crystal  space group  theory  density [g/cm³]  energy above competing phases [meV/atom]  cohesive energy [eV/atom]
orthorhombic ZnSiN2  Pna21  r2SCAN  4.91  -206  4.90